{"compound": "ZrScN2", "space_group": "P4/mmm", "method": "GGA-PBEsol", "volume of the conventional unit cell [Å³]": 45.77, "number of formula units Z": 1}
{"compound": "Ag2Ni5Zr", "space_group": "I4/mmm", "method": "r²SCAN", "unit cell volume (Z = 2) [Å³]": 213.1, "volume per atom [Å³]": 13.32}
{"compound": "ZnMoO4", "space_group": "Cmcm", "method": "GGA-PBEsol", "volume of the unit cell [Å³]": 311.3, "number of atoms in the cell": 24, "volume per atom [Å³]": 12.97}
{"compound": "NiCoHfSi2", "space_group": "I-4m2", "method": "PET-OMat-S (machine-learned potential)", "cell volume V [Å³]": 134.4, "number of formula units Z": 2}